GdNi2O4 (Fd-3m)
functional: r2SCAN+U
calculated band gap of the insulating spin channel: 3.97 eV

CePa3Se8 (R-3m)
functional: r2SCAN+rVV10
calculated band gap of the insulating spin channel: 1.80 eV

orthorhombic CuNiPtO<sub>4</sub> (No. 74)
functional: r2SCAN+U
calculated band gap of the insulating spin channel: 1.55 eV

rhombohedral K<sub>3</sub>Zn<sub>2</sub>F<sub>8</sub> (No. 166)
functional: r2SCAN
calculated band gap of the insulating spin channel: 6.26 eV